DFT results

## rutile-type PdF2 (P42/mnm)
r²SCAN results
vibrational free energy at 50 K: 44 meV/atom
vibrational free energy at 100 K: 41 meV/atom
vibrational free energy at 200 K: 27 meV/atom
vibrational free energy at 298 K: 3 meV/atom
vibrational free energy at 600 K: -110 meV/atom
vibrational free energy at 1000 K: -318 meV/atom

## hexagonal Na₆MnS₄ (sodium manganese sulfide) (#186)
r²SCAN results
vibrational free energy at 50 K: 32 meV/atom
vibrational free energy at 100 K: 28 meV/atom
vibrational free energy at 200 K: 10 meV/atom
vibrational free energy at 298 K: -19 meV/atom
vibrational free energy at 600 K: -151 meV/atom
vibrational free energy at 1000 K: -384 meV/atom

## monoclinic MoOF₃ (#8)
r²SCAN+U+rVV10 results
vibrational free energy at 50 K: 63 meV/atom
vibrational free energy at 100 K: 61 meV/atom
vibrational free energy at 200 K: 50 meV/atom
vibrational free energy at 298 K: 31 meV/atom
vibrational free energy at 600 K: -63 meV/atom
vibrational free energy at 1000 K: -244 meV/atom

## rhombohedral In₃Te₄ (indium telluride) (#166)
r²SCAN+rVV10 results
vibrational free energy at 50 K: 15 meV/atom
vibrational free energy at 100 K: 7 meV/atom
vibrational free energy at 200 K: -26 meV/atom
vibrational free energy at 298 K: -70 meV/atom
vibrational free energy at 600 K: -252 meV/atom
vibrational free energy at 1000 K: -552 meV/atom

## pyrite-type NiSe2 (Pa-3)
r²SCAN results
vibrational free energy at 50 K: 30 meV/atom
vibrational free energy at 100 K: 26 meV/atom
vibrational free energy at 200 K: 8 meV/atom
vibrational free energy at 298 K: -21 meV/atom
vibrational free energy at 600 K: -154 meV/atom
vibrational free energy at 1000 K: -391 meV/atom

## cubic ordered Mg₀.₇₅Hg₀.₂₅Se (#215)
r²SCAN+rVV10 results
vibrational free energy at 50 K: 30 meV/atom
vibrational free energy at 100 K: 25 meV/atom
vibrational free energy at 200 K: 2 meV/atom
vibrational free energy at 298 K: -31 meV/atom
vibrational free energy at 600 K: -174 meV/atom
vibrational free energy at 1000 K: -424 meV/atom

## trigonal CaMn₂Sb₂ (calcium manganese antimonide) (#164)
r²SCAN+rVV10 results
vibrational free energy at 50 K: 25 meV/atom
vibrational free energy at 100 K: 20 meV/atom
vibrational free energy at 200 K: -3 meV/atom
vibrational free energy at 298 K: -37 meV/atom
vibrational free energy at 600 K: -186 meV/atom
vibrational free energy at 1000 K: -442 meV/atom

## rhombohedral MgWF₆ (magnesium tungsten fluoride) (#148)
r²SCAN+U results
vibrational free energy at 50 K: 52 meV/atom
vibrational free energy at 100 K: 50 meV/atom
vibrational free energy at 200 K: 37 meV/atom
vibrational free energy at 298 K: 16 meV/atom
vibrational free energy at 600 K: -89 meV/atom
vibrational free energy at 1000 K: -284 meV/atom

## triclinic PbAl(OH)₂F₃ (#2)
r²SCAN+rVV10 results
vibrational free energy at 50 K: 119 meV/atom
vibrational free energy at 100 K: 117 meV/atom
vibrational free energy at 200 K: 107 meV/atom
vibrational free energy at 298 K: 91 meV/atom
vibrational free energy at 600 K: 12 meV/atom
vibrational free energy at 1000 K: -144 meV/atom

## hexagonal Sr-Mg compound Sr₂Mg₁₇ (#194)
r²SCAN results
vibrational free energy at 50 K: 31 meV/atom
vibrational free energy at 100 K: 27 meV/atom
vibrational free energy at 200 K: 9 meV/atom
vibrational free energy at 298 K: -20 meV/atom
vibrational free energy at 600 K: -152 meV/atom
vibrational free energy at 1000 K: -387 meV/atom

## orthorhombic CuSbTe₂ (#62)
r²SCAN+rVV10 results
vibrational free energy at 50 K: 19 meV/atom
vibrational free energy at 100 K: 11 meV/atom
vibrational free energy at 200 K: -19 meV/atom
vibrational free energy at 298 K: -60 meV/atom
vibrational free energy at 600 K: -230 meV/atom
vibrational free energy at 1000 K: -516 meV/atom

## monoclinic MnPO₄ (#15)
r²SCAN+U results
vibrational free energy at 50 K: 93 meV/atom
vibrational free energy at 100 K: 92 meV/atom
vibrational free energy at 200 K: 86 meV/atom
vibrational free energy at 298 K: 74 meV/atom
vibrational free energy at 600 K: 6 meV/atom
vibrational free energy at 1000 K: -136 meV/atom

## Zn₂SiO₄ phase IV
r²SCAN results
vibrational free energy at 50 K: 78 meV/atom
vibrational free energy at 100 K: 77 meV/atom
vibrational free energy at 200 K: 68 meV/atom
vibrational free energy at 298 K: 53 meV/atom
vibrational free energy at 600 K: -29 meV/atom
vibrational free energy at 1000 K: -189 meV/atom

## andalusite (Al₂SiO₅)
r²SCAN results
vibrational free energy at 50 K: 98 meV/atom
vibrational free energy at 100 K: 97 meV/atom
vibrational free energy at 200 K: 93 meV/atom
vibrational free energy at 298 K: 84 meV/atom
vibrational free energy at 600 K: 26 meV/atom
vibrational free energy at 1000 K: -101 meV/atom

## monoclinic Al₄SnS₇ (aluminum tin sulfide) (#7)
r²SCAN results
vibrational free energy at 50 K: 49 meV/atom
vibrational free energy at 100 K: 46 meV/atom
vibrational free energy at 200 K: 32 meV/atom
vibrational free energy at 298 K: 9 meV/atom
vibrational free energy at 600 K: -100 meV/atom
vibrational free energy at 1000 K: -302 meV/atom

## monoclinic SbS₂ (#12)
r²SCAN+rVV10 results
vibrational free energy at 50 K: 34 meV/atom
vibrational free energy at 100 K: 29 meV/atom
vibrational free energy at 200 K: 9 meV/atom
vibrational free energy at 298 K: -22 meV/atom
vibrational free energy at 600 K: -158 meV/atom
vibrational free energy at 1000 K: -397 meV/atom

## MnPO4·H2O (C2/c)
r²SCAN+U results
vibrational free energy at 50 K: 140 meV/atom
vibrational free energy at 100 K: 139 meV/atom
vibrational free energy at 200 K: 133 meV/atom
vibrational free energy at 298 K: 122 meV/atom
vibrational free energy at 600 K: 62 meV/atom
vibrational free energy at 1000 K: -65 meV/atom

## orthorhombic Rb₂PbO₃ (rubidium lead oxide) (#36)
r²SCAN results
vibrational free energy at 50 K: 38 meV/atom
vibrational free energy at 100 K: 33 meV/atom
vibrational free energy at 200 K: 12 meV/atom
vibrational free energy at 298 K: -18 meV/atom
vibrational free energy at 600 K: -153 meV/atom
vibrational free energy at 1000 K: -391 meV/atom

## Ga3AsSe3 (Cm)
r²SCAN+rVV10 results
vibrational free energy at 50 K: 30 meV/atom
vibrational free energy at 100 K: 26 meV/atom
vibrational free energy at 200 K: 5 meV/atom
vibrational free energy at 298 K: -27 meV/atom
vibrational free energy at 600 K: -166 meV/atom
vibrational free energy at 1000 K: -410 meV/atom

## SrGa2(P2O7)2 (P-1)
r²SCAN results
vibrational free energy at 50 K: 95 meV/atom
vibrational free energy at 100 K: 93 meV/atom
vibrational free energy at 200 K: 86 meV/atom
vibrational free energy at 298 K: 73 meV/atom
vibrational free energy at 600 K: 2 meV/atom
vibrational free energy at 1000 K: -143 meV/atom

## LiLuF4 (I41/a)
r²SCAN results
vibrational free energy at 50 K: 54 meV/atom
vibrational free energy at 100 K: 52 meV/atom
vibrational free energy at 200 K: 42 meV/atom
vibrational free energy at 298 K: 23 meV/atom
vibrational free energy at 600 K: -74 meV/atom
vibrational free energy at 1000 K: -259 meV/atom

## monoclinic CaBi₂O₄ (calcium bismuth oxide) (#12)
r²SCAN results
vibrational free energy at 50 K: 49 meV/atom
vibrational free energy at 100 K: 46 meV/atom
vibrational free energy at 200 K: 31 meV/atom
vibrational free energy at 298 K: 8 meV/atom
vibrational free energy at 600 K: -103 meV/atom
vibrational free energy at 1000 K: -307 meV/atom

## cubic K₂B₁₂H₁₂ (#202)
r²SCAN results
vibrational free energy at 50 K: 182 meV/atom
vibrational free energy at 100 K: 180 meV/atom
vibrational free energy at 200 K: 175 meV/atom
vibrational free energy at 298 K: 168 meV/atom
vibrational free energy at 600 K: 124 meV/atom
vibrational free energy at 1000 K: 27 meV/atom

## orthorhombic GdF₃ (gadolinium fluoride) (#62)
r²SCAN results
vibrational free energy at 50 K: 47 meV/atom
vibrational free energy at 100 K: 45 meV/atom
vibrational free energy at 200 K: 33 meV/atom
vibrational free energy at 298 K: 12 meV/atom
vibrational free energy at 600 K: -92 meV/atom
vibrational free energy at 1000 K: -289 meV/atom

## monoclinic NaAlW₂O₈ (sodium aluminum tungsten oxide) (#15)
r²SCAN results
vibrational free energy at 50 K: 74 meV/atom
vibrational free energy at 100 K: 72 meV/atom
vibrational free energy at 200 K: 61 meV/atom
vibrational free energy at 298 K: 43 meV/atom
vibrational free energy at 600 K: -47 meV/atom
vibrational free energy at 1000 K: -220 meV/atom

## rhombohedral MgMnIn₄S₈ (magnesium manganese indium sulfide) (#160)
r²SCAN results
vibrational free energy at 50 K: 36 meV/atom
vibrational free energy at 100 K: 33 meV/atom
vibrational free energy at 200 K: 16 meV/atom
vibrational free energy at 298 K: -11 meV/atom
vibrational free energy at 600 K: -137 meV/atom
vibrational free energy at 1000 K: -362 meV/atom

## triclinic (UO₂)₂(C₂O₄)(OH)₂·2H₂O (#2)
r²SCAN+rVV10 results
vibrational free energy at 50 K: 146 meV/atom
vibrational free energy at 100 K: 145 meV/atom
vibrational free energy at 200 K: 136 meV/atom
vibrational free energy at 298 K: 122 meV/atom
vibrational free energy at 600 K: 50 meV/atom
vibrational free energy at 1000 K: -90 meV/atom

## orthorhombic Pb₂As₃O₆Cl (#62)
r²SCAN+rVV10 results
vibrational free energy at 50 K: 53 meV/atom
vibrational free energy at 100 K: 49 meV/atom
vibrational free energy at 200 K: 32 meV/atom
vibrational free energy at 298 K: 7 meV/atom
vibrational free energy at 600 K: -108 meV/atom
vibrational free energy at 1000 K: -318 meV/atom

## trigonal Ag₂InAlO₄ (silver indium aluminum oxide) (#164)
r²SCAN results
vibrational free energy at 50 K: 60 meV/atom
vibrational free energy at 100 K: 57 meV/atom
vibrational free energy at 200 K: 46 meV/atom
vibrational free energy at 298 K: 26 meV/atom
vibrational free energy at 600 K: -71 meV/atom
vibrational free energy at 1000 K: -256 meV/atom

## orthorhombic Ca₃BiP (calcium bismuth phosphide) (#62)
r²SCAN+rVV10 results
vibrational free energy at 50 K: 28 meV/atom
vibrational free energy at 100 K: 22 meV/atom
vibrational free energy at 200 K: -1 meV/atom
vibrational free energy at 298 K: -35 meV/atom
vibrational free energy at 600 K: -182 meV/atom
vibrational free energy at 1000 K: -436 meV/atom

## tetragonal BaY₂MnS₅ (barium yttrium manganese sulfide) (#140)
r²SCAN results
vibrational free energy at 50 K: 32 meV/atom
vibrational free energy at 100 K: 28 meV/atom
vibrational free energy at 200 K: 8 meV/atom
vibrational free energy at 298 K: -22 meV/atom
vibrational free energy at 600 K: -157 meV/atom
vibrational free energy at 1000 K: -395 meV/atom

## monoclinic Cu₂CdSiTeSe₃ (#8)
r²SCAN results
vibrational free energy at 50 K: 28 meV/atom
vibrational free energy at 100 K: 22 meV/atom
vibrational free energy at 200 K: -1 meV/atom
vibrational free energy at 298 K: -35 meV/atom
vibrational free energy at 600 K: -183 meV/atom
vibrational free energy at 1000 K: -439 meV/atom